Computed values

[r2SCAN+rVV10] AuGeF6 (space group P-1): unit cell volume (8 atoms) = 102.8 Å³
[DFT (PBEsol)] SrOs2O6 (space group P-31m): unit cell volume (Z = 1) = 124.9 Å³